crystal; symmetry; method; ω_p [eV]; root mean square (RMS) electron velocity on the Fermi surface [×10⁵ m/s]; figure of merit ρ_0λ [×10⁻¹⁶ Ω m²]; lowest plasma frequency ω_p [eV]; largest principal plasma frequency [eV]; ρ × λ (best axis) [×10⁻¹⁶ Ω m²]
D023-ZrGa3; I4/mmm; DFT (r2SCAN); 4.91; 8.58; 18.8; 3.68; 5.43; 15.6
CrRh3; Pmmn, orthorhombic; DFT (r2SCAN); 4.31; 2.96; 8.57; 2.72; 5.23; 5.91